Calculated properties

At the r2SCAN level, LiScIn₄S₈ in R3m, No. 160 shows an electrons per atom (filled shells, Sc 3d) of 1.5, an electrons per atom (filled shells, In 5s) of 0.9, a band centre from the valence band top (filled shells, In 5s) of -5.76 eV, an electrons per atom (filled shells, In 5p) of 1.5, an electrons per atom (filled shells, S 3p) of 4.7 and a band centre from the valence band top (filled shells, S 3p) of -1.82 eV.
According to r2SCAN, Ca₂CuIn in P2₁/m, No. 11 has a volume of 26.6 Å³/atom.
According to a hydrogen-like model (on r²SCAN+rVV10's band mass), interstitial lithium in Mg₃Te₂Se in Cc, No. 9 (remark: a hydrogen-like estimate) has a defect's donor level, below the conduction-band bottom of 0.06 eV and a defect's deepest level, from the nearer band edge of 0.06 eV.
At the r2SCAN level, La₂Pt₆Ge in C2/m, No. 12 shows an elastic constant (C44) of 34.4 GPa, an elastic constant (C55) of 35.9 GPa, an elastic constant (C66) of 62.5 GPa, an elastic constant (C15) of 9.5 GPa, an elastic constant (C25) of -8.2 GPa and an elastic constant (C35) of 8.6 GPa.
At the AM05 level, CaCuO₂ in Cmmm, No. 65 shows a density of states within about 0.2 eV of the Fermi level of 0.239 states/eV per atom.
According to PBEsol, Ba₂BN₂F in R3̄m, No. 166 has a formation energy of -1.72 eV/atom.
At the PBEsol level, RbScCdBr₆ in P312, No. 149 shows a lowest optical phonon at the zone centre (negative if imaginary) of 30.64 cm⁻¹, a mean electronic relative permittivity of 3.351, a long-wavelength refractive index (mean over directions) of 1.831 and a birefringence (extraordinary less ordinary index) of -0.196.
According to r²SCAN+rVV10, zinc-blende BN(110) covered by delafossite PtCoO₂(011̄2) has a shortest distance across of 1.44 Å and an interface dipole of -0.63 eV.
Experimentally, unstrained InN (wurtzite, P63mc) has a band gap of 0.7 eV (298 K, approximate). At the HSE06 level, wurtzite indium mononitride (+5.4% [11̄00]/[112̄0] shear strain) shows a theoretical smallest direct gap of 0.563 eV.
At the r2SCAN level, ZrNi₁₅Si₄ in P4/mmm, No. 123 shows a permittivity at 633 nm (ε1) of -10 and a permittivity at 633 nm (ε2) of 32.
At the r2SCAN level, Zr₃TaC in Pm3̄m, No. 221 shows a formation energy of -0.23 eV/atom.
According to r2SCAN, aluminum replacing lanthanum neighboring interstitial hydrogen in hexagonal lanthanum sesquioxide in P3̄m1, No. 164 has a transition level above valence band (+1/-1) of 2.83 eV.
At the r2SCAN level, VMn8Si2B9 in Cmcm shows a formation energy of -0.46 eV/atom.
At the LDA level, Al₂PAs in P4̄m2, No. 115 (under 1 GPa) shows a volume of 21.1 Å³/atom.
At the r²SCANh level, Si₂BP in I4̄2d, No. 122 shows a theoretical least direct gap of 1.00 eV, a density of 2.69 g/cm³ and an energy above competing phases of 40 meV/atom.
At the r²SCAN+rVV10 level, BaMgSe₂ in Cmcm, No. 63 shows a formation energy of -1.91 eV/atom.
According to LDA, anatase titanium(IV) oxide in I4₁/amd, No. 141 ((001) biaxial strain, ε = +0.8%) has an energy relative to the unstrained cell of 1.332 meV/atom and a mean in-plane stress, positive in tension of 2.466 GPa.
At the r²SCAN with hybrid band edges level, a Hf₀.₆Si₀.₄O₂ gate dielectric on GaN (remark: a learned potential made the glass) shows a hole barrier of 1.31 eV.
At the r²SCAN+rVV10 level, HfNTe in Pmmn shows a unscreened plasma energy of free electrons of 4.79 eV, a least unscreened plasma energy over polarisations of 0.30 eV, a lowest plasmon of 2.68 eV, a width of clear window above plasmon of 0.28 eV and a sunlight absorbed by an opaque piece of 54 %.
According to r2SCAN, SrCrAtO₆ in P312, No. 149 has an energy above hull of 194 meV/atom, a density of 5.70 g/cm³ and a formation energy with spin-orbit coupling of -1.532 eV/atom.
According to r²SCAN+rVV10, orthorhombic GeS in Pnma has a rms displacement along one axis at 0 K (Ge) of 0.048 Å and a rms displacement along one axis at 0 K (S) of 0.054 Å.
At the r²SCAN+rVV10 level, Ti₂CCl₂/PdS₂ monolayer shows a unrelaxed work of separation of 0.260 J/m², a spacing of 3.123 Å, a work function of the contact of 4.630 eV and a change of vacuum level on adding the sheet of 0.102 eV.
At the HSE12s level, Nb5Si2P in Fmmm shows a density of states within about 0.4 eV of the Fermi level of 0.418 states/eV per atom.
At the r2SCAN level, Sb-121 Mossbauer data on ZrTiSbP in P6̄m2, No. 187 shows a mean isomer shift against InSb of 1.09 mm/s.